First-principles data

r2SCAN+U+rVV10 gives WBrCl2 (C2/c) a net moment per formula unit of 0.00 μB.
DFT (PBE) predicts that Mg2LaNi9 (R-3m) has a total magnetic moment of 2.32 μB per formula unit.
r2SCAN meta-GGA gives Y12Co6Ga (Im-3) a total magnetization per formula unit of 1.08 Bohr magnetons.
r2SCAN meta-GGA gives SrCaLa (P4/nmm) a net moment of 0.00 μB/formula unit.
r2SCAN meta-GGA predicts that Zr5Ga2Si (I4/mcm) has a magnetic moment of 3.46 μB per formula unit.
r2SCAN meta-GGA gives K2BiNbO6 (Fm-3m) a net moment of 0.00 μB/formula unit.
DFT (PBEsol) predicts that Sc2V2GeSi (P4mm) (remark: another spin order may be lower) has a net moment per formula unit of 0.77 μB.
r2SCAN meta-GGA gives BaBeB4O8 (P21) a total magnetic moment of 0.00 μB per formula unit.
r2SCAN meta-GGA gives AlHfVO6 (P21/m) a net magnetic moment of 0.00 μB/formula unit.
r2SCAN meta-GGA gives CuCdPd2O4 (P42/mmc) a total magnetic moment per formula unit of 0.61 μB.
r2SCAN+rVV10 gives CsCuHg2Se3 (Ama2) a magnetic moment of 0.00 μB/formula unit.
r2SCAN meta-GGA predicts that YAu3O6 (P2/m) has a magnetic moment of 0.00 μB per formula unit.